DFT results

| compound | symmetry | theory | ΔE_hull [meV atom⁻¹] | energy of cohesion [eV/atom] | ρ_calc [g/cm3] | ΔE_f with SOC [eV/atom] |
|---|---|---|---|---|---|---|
| C8H4ClNO2Te | P2_1/c | r2SCAN+rVV10 | 429 | 5.08 | 2.43 | -0.063 |